When substitutional Tb on the Ca site (Tb_Ca) in HfBi2CaO6 [R3, #146] is calculated with r2SCAN with HSE06 band edges, the emission linewidth at 300 K for hole capture by the -1 charge state is 0.55 eV. When substitutional Li on the Mg site (Li_Mg) in CdMg2O3 [P-3m1, #164] is calculated with r2SCAN with HSE06 band edges (remark: further charges may be stable), the emission FWHM at 300 K for electron capture in charge state 0 is 0.64 eV. We ran r2SCAN with HSE06 band edges on an O vacancy (V_O) in CaBa2TeO6 [Fm-3m, #225] (remark: further charges may be stable) and found that its emission FWHM at 300 K for electron capture in charge state +1 is 0.73 eV. We ran r2SCAN with HSE06 band edges on In on Ba's site in BaIn2O4 [P21/m] (remark: further charges may be stable) and found that its emission linewidth at 300 K for hole capture by the -1 charge state is 0.60 eV.